Computed values

1. Ac2GeI2 in P-3m1: r2SCAN+rVV10 iodine electric field gradient (V_zz) -0.39 ×10²¹ V/m², η_Q(I) 0.00, I quadrupolar coupling constant C_Q (absolute value) 6.56 MHz, highest ν_NQR(I) 1.97 MHz
2. Cu2FeSnS4 in P-42m: r²SCAN copper electric field gradient (V_zz) -0.64 ×10²¹ V/m², Cu quadrupolar coupling constant C_Q (absolute value) 3.41 MHz, highest ν_NQR(Cu) 1.71 MHz, iron electric field gradient (V_zz) -12.5 ×10²¹ V/m², η_Q(Fe) 0.00
3. AcAg3Sc4O12 in Im-3: r²SCAN silver electric field gradient (V_zz) -8.38 ×10²¹ V/m², η_Q(Ag) 0.83, scandium electric field gradient (V_zz) -0.55 ×10²¹ V/m², η_Q(Sc) 0.00, Sc quadrupolar coupling constant C_Q (absolute value) 2.90 MHz, highest ν_NQR(Sc) 0.622 MHz
4. CaCu6O8 in Fm-3m: r²SCAN calcium electric field gradient (V_zz) 0.36 ×10²¹ V/m², η_Q(Ca) 0.79, Ca quadrupolar coupling constant C_Q (absolute value) 0.357 MHz, highest ν_NQR(Ca) 0.071 MHz, copper electric field gradient (V_zz) -1.76 ×10²¹ V/m², η_Q(Cu) 0.63
5. Ta3Nb4W in P4/mmm: r²SCAN niobium electric field gradient (V_zz) 1.69 ×10²¹ V/m², η_Q(Nb) 0.98, Nb quadrupolar coupling constant C_Q (absolute value) 13.1 MHz, highest ν_NQR(Nb) 2.00 MHz, tungsten electric field gradient (V_zz) -1.02 ×10²¹ V/m², η_Q(W) 0.00
6. CoPd in R-3m: r²SCAN cobalt electric field gradient (V_zz) 1.01 ×10²¹ V/m², η_Q(Co) 0.00, Co quadrupolar coupling constant C_Q (absolute value) 10.3 MHz, highest ν_NQR(Co) 2.21 MHz, palladium electric field gradient (V_zz) 4.31 ×10²¹ V/m², η_Q(Pd) 0.00
7. BaAg2O3 in Pmmn: r²SCAN silver electric field gradient (V_zz) 9.82 ×10²¹ V/m², η_Q(Ag) 0.82, barium electric field gradient (V_zz) -4.59 ×10²¹ V/m², η_Q(Ba) 0.49, Ba quadrupolar coupling constant C_Q (absolute value) 26.2 MHz, highest ν_NQR(Ba) 13.6 MHz
8. MnAu6Ge in I4/mmm: r²SCAN manganese electric field gradient (V_zz) -1.78 ×10²¹ V/m², η_Q(Mn) 0.00, Mn quadrupolar coupling constant C_Q (absolute value) 14.2 MHz, highest ν_NQR(Mn) 4.27 MHz, germanium electric field gradient (V_zz) -2.72 ×10²¹ V/m², η_Q(Ge) 0.00
9. PrCo2Ge2 in I4/mmm: r²SCAN cobalt electric field gradient (V_zz) -2.70 ×10²¹ V/m², η_Q(Co) 0.95, Co quadrupolar coupling constant C_Q (absolute value) 27.5 MHz, highest ν_NQR(Co) 5.31 MHz, germanium electric field gradient (V_zz) 9.51 ×10²¹ V/m², η_Q(Ge) 0.07
10. La2CuSbS5 in Cmc21: r²SCAN copper electric field gradient (V_zz) 3.18 ×10²¹ V/m², η_Q(Cu) 0.36, Cu quadrupolar coupling constant C_Q (absolute value) 16.9 MHz, highest ν_NQR(Cu) 8.64 MHz, antimony electric field gradient (V_zz) 4.85 ×10²¹ V/m², η_Q(Sb) 0.57
11. Pb3(SeO3)2I2 in C2/c: r²SCAN selenium electric field gradient (V_zz) -35.5 ×10²¹ V/m², η_Q(Se) 0.20, iodine electric field gradient (V_zz) -12.6 ×10²¹ V/m², η_Q(I) 0.73, I quadrupolar coupling constant C_Q (absolute value) 210 MHz, highest ν_NQR(I) 58.2 MHz
12. Tl2NiPtO6 in C2/m: r2SCAN+U thallium electric field gradient (V_zz) -23.0 ×10²¹ V/m², η_Q(Tl) 0.24, nickel electric field gradient (V_zz) 7.24 ×10²¹ V/m², η_Q(Ni) 0.11, Ni quadrupolar coupling constant C_Q (absolute value) 28.3 MHz, highest ν_NQR(Ni) 14.2 MHz
13. ErFeO3 in Pnma: r2SCAN+U iron electric field gradient (V_zz) 1.46 ×10²¹ V/m², η_Q(Fe) 0.97
14. La3In4Ga2 in C2/m: r²SCAN gallium electric field gradient (V_zz) 0.73 ×10²¹ V/m², η_Q(Ga) 0.61, Ga quadrupolar coupling constant C_Q (absolute value) 3.02 MHz, highest ν_NQR(Ga) 1.60 MHz
15. ScNb2Ge2 in P4/mbm: r²SCAN scandium electric field gradient (V_zz) -1.97 ×10²¹ V/m², η_Q(Sc) 0.00, Sc quadrupolar coupling constant C_Q (absolute value) 10.5 MHz, highest ν_NQR(Sc) 2.24 MHz, niobium electric field gradient (V_zz) -0.92 ×10²¹ V/m², η_Q(Nb) 0.18
16. MgPd2Te in P4/mmm: r²SCAN magnesium electric field gradient (V_zz) -1.58 ×10²¹ V/m², η_Q(Mg) 0.00, Mg quadrupolar coupling constant C_Q (absolute value) 7.60 MHz, highest ν_NQR(Mg) 2.28 MHz, palladium electric field gradient (V_zz) 3.88 ×10²¹ V/m², η_Q(Pd) 0.00